Calculated properties

Calculations on rock-salt CsF (Fm-3m) with DFT-r2SCAN yield a cell volume V (Z = 4) of 217.3 Å³.